Simulation summary

CaHf4C3Bi2 (P-3m1, #164) by r²SCAN+rVV10 → cell volume V 176.9 Å³, number of atoms in the cell 10
L12 Ni3Sn by HSE06 → unit-cell volume 49.99 Å³, number of formula units Z 1
W3Se2Br12 (C2/m, #12) by r²SCAN+rVV10 → volume of the unit cell 1064 Å³, number of atoms in the cell 34
SiGe (P3m1, #156) by LDA → unit cell volume 209.2 Å³, number of atoms in the cell 10
LaFeSi2 (C2/m, #12) by HSE06 → cell volume 141.9 Å³, number of formula units Z 2
V3IrO8 (P2/m, #10) by PET-OMat-S (machine-learned potential) (remark: doubtful: it relaxed to a cell whose proportions differ from the given one's by over 8%) → unit cell volume 126.3 Å³, number of formula units Z 1
Ti5Ni2Be11 (R-3m) by r2SCAN → unit cell volume (hexagonal axes, 54 atoms) 577.8 Å³, volume per atom 10.70 Å³
CeNiAlSi3 (Cmcm) by PET-OMat-S (machine-learned potential) (remark: doubtful: it relaxed to a cell whose proportions differ from the given one's by over 8%) → conventional cell volume 391.2 Å³, number of formula units Z 4, volume per atom 16.30 Å³
La3Ir2Cu (Pnma, #62) by r2SCAN → conventional cell volume (24 atoms) 589.9 Å³, volume per atom 24.58 Å³
PtSn (Pm-3m, #221) by r2SCAN → conventional cell volume (Z = 1) 37.28 Å³
BeSO4 (I-4) by r2SCAN → unit cell volume 139.5 Å³, number of formula units Z 2
TaSn2S2Se4 (Cm) by r²SCAN+D3(BJ) → volume of the conventional unit cell 451.5 Å³, number of atoms in the cell 18
D022 NbAl3 (I4/mmm, #139) by WC → volume of the unit cell (8 atoms) 125.9 Å³
ScCr2Te4 (C2/m, #12) by PBE → unit-cell volume 371.4 Å³, number of atoms in the cell 14
Ti4CrSi3 (I4/mcm) by r2SCAN → conventional cell volume 465.3 Å³, number of formula units Z 4
RbClF (I4/mmm) by r²SCAN+rVV10 → volume of the conventional unit cell (12 atoms) 288.2 Å³
Hg3Se2F2 (I213, #199) by r²SCAN+rVV10 → volume of the unit cell (Z = 4) 570.9 Å³
InI (Cmcm, #63) by RPBE (remark: it relaxed far from the starting structure) → cell volume 469.0 Å³, number of atoms in the cell 8, volume per atom 58.63 Å³
LaAgTe2 (P212121, #19) by N12 → unit cell volume 507.5 Å³, number of atoms in the cell 16
LiNbVF6 (P42nm) by r²SCAN+U → volume of the unit cell (Z = 2) 220.3 Å³
Ba3Sb2O (Cmcm) by r²SCAN+rVV10 → unit-cell volume (Z = 4) 813.1 Å³
Ni2AgAu (P2/m, #10) by r2SCAN → volume of the unit cell 56.87 Å³, number of atoms in the cell 4
V4Ni (Fmmm, #69) by r2SCAN → cell volume 253.0 Å³, number of formula units Z 4
YIrH6 (R-3m, #166) by r2SCAN → unit cell volume (hexagonal axes) 200.6 Å³, number of formula units Z 3